| compound | symmetry | functional | crystal binding energy relative to isolated atoms [eV atom⁻¹] |
|---|---|---|---|
| SnSiSe4 | I-4 | AFQMC | 3.551 |